DFT-r2SCAN gives Al2CaO16Si6 (P1) a strongest infrared line of 940 cm-1, a strongest infrared line's intensity of 2770 km/mol, a total infrared intensity of 18135 km/mol and a highest polar longitudinal frequency of 1261 cm-1.
r2SCAN+U and HSE06 predicts that CoSiF6 (cobalt silicofluoride) (R-3) has a strongest infrared line of 701 cm-1, a strongest infrared line's intensity of 1369 km/mol, a total infrared intensity of 2886 km/mol and a highest polar longitudinal frequency of 852 cm-1.
DFT-r2SCAN predicts that BaO7SrTa2 (Immm) has a strongest infrared line of 176 cm-1, a strongest infrared line's intensity of 2697 km/mol, a total infrared intensity of 15532 km/mol and a highest polar longitudinal frequency of 865 cm-1.
DFT-r2SCAN gives cubic hafnium(IV) oxide a strongest infrared line of 238 cm-1, a strongest infrared line's intensity of 3261 km/mol, a total infrared intensity of 3261 km/mol and a highest polar longitudinal frequency of 634 cm-1.
r2SCAN and HSE06 predicts that CuFNbO3 (P-1) has a strongest infrared line of 527 cm-1, a strongest infrared line's intensity of 1412 km/mol, a total infrared intensity of 6140 km/mol and a highest polar longitudinal frequency of 1019 cm-1.
r2SCAN+rVV10 and r2SCAN gives Ba3Te2S (Immm) a strongest infrared line of 153 cm-1, a strongest infrared line's intensity of 303 km/mol, a total infrared intensity of 1364 km/mol and a highest polar longitudinal frequency of 209 cm-1.
DFT-r2SCAN gives BaZn2(BO3)2 (P-1) a strongest infrared line of 1288 cm-1, a strongest infrared line's intensity of 2908 km/mol, a total infrared intensity of 7592 km/mol and a highest polar longitudinal frequency of 1413 cm-1.
r2SCAN+U and HSE06 gives TlMnF4·H2O (C2/c) a strongest infrared line of 3575 cm-1, a strongest infrared line's intensity of 1221 km/mol, a total infrared intensity of 4558 km/mol and a highest polar longitudinal frequency of 3605 cm-1.
DFT-r2SCAN predicts that BaCrO4 (barium chromate(VI)) (P2_1/c) has a strongest infrared line of 884 cm-1, a strongest infrared line's intensity of 629 km/mol, a total infrared intensity of 3154 km/mol and a highest polar longitudinal frequency of 1005 cm-1.
DFT-r2SCAN predicts that AgO7P2Sc (C2) has a strongest infrared line of 1098 cm-1, a strongest infrared line's intensity of 1569 km/mol, a total infrared intensity of 10308 km/mol and a highest polar longitudinal frequency of 1230 cm-1.
DFT-r2SCAN predicts that N4O3Si3Y2 melilite has a strongest infrared line of 965 cm-1, a strongest infrared line's intensity of 3057 km/mol, a total infrared intensity of 12330 km/mol and a highest polar longitudinal frequency of 1065 cm-1.
r2SCAN+U and HSE06 predicts that cubic dipotassium hexafluoromanganate has a strongest infrared line of 632 cm-1, a strongest infrared line's intensity of 1255 km/mol, a total infrared intensity of 1663 km/mol and a highest polar longitudinal frequency of 691 cm-1.